Simulation summary

Crystal	Symmetry	Theory	Result
In3Al3P2As4	Cm	PET-OMat-S (machine-learned potential)	volume of the unit cell 608.8 Å³; number of formula units Z 2
Ti2HgCd	Fm-3m	DFT-PBE	volume of the unit cell 302.4 Å³; number of atoms in the cell 16; volume per atom 18.90 Å³